## VMgS₂ in C2/m, no. 12
PBEsol results
isotropic shear modulus μ (Hill approximation): 54.03 GPa
E_VRH: 135.6 GPa
highest Gamma-point phonon wavenumber of the calculated cell: 327.8 cm^-1
isotropic Poisson ratio (VRH): 0.255
longitudinal sound speed in the polycrystalline material: 6.747 km/s
vt (polycrystal): 3.869 km/s